First-principles data

Within r²SCAN, potassium metavanadate in No. 57 is found to have a STH binding energy of 0.68 eV and a self-trapped hole level depth of 1.67 eV.
Within r²SCAN, H8Si9C4O15F6 in No. 1 (remark: no self-trapped carrier was found) is found to have a STH binding energy of 0.00 eV.
nitratine (sodium nitrate) in No. 167 was studied in r2SCAN+rVV10, where its STH binding energy equals 0.96 eV and its self-trapped hole level depth equals 2.06 eV.
ordered Mg0.25Zn0.75O in No. 31 was studied in r²SCAN (remark: no self-trapped carrier was found), where its STH binding energy equals 0.00 eV.